SnCSi14 (No. 111) | PET-OMat-S (machine-learned potential) | cell volume V: 313.2 Å³ | number of formula units Z: 1 | volume per atom: 19.58 Å³
Li2H2NCl (No. 6) | PBE | cell volume V (6 atoms): 63.46 Å³
chromium nickel germanide Cr2NiGe (No. 123) | r2SCAN | cell volume V (Z = 1): 46.46 Å³
BaMgGe (P4/nmm) | PBEsol | cell volume V (6 atoms): 166.5 Å³